Computed values

SCAN run on Sr3LaAlNb4SiO14 (P2_1, No. 4) finished: cell volume = 640.3 Å³, number of atoms in the cell = 48